First-principles data

With PET-OMAD-S (machine-learned potential), we obtain for orthorhombic PbSnSeTe (space group Pmm2) a unit cell volume of 122.7 Å³ and a number of atoms in the cell of 4.
With r2SCAN meta-GGA, we obtain for Sc5MoN6 (space group C2/m) a unit cell volume of 265.9 Å³ and a number of formula units Z of 2.